In2Po5 (C2/m, No. 12), isolated sheet, thickness 1 layer by r²SCAN+D3(BJ) => cleaving energy 0.35 J/m^2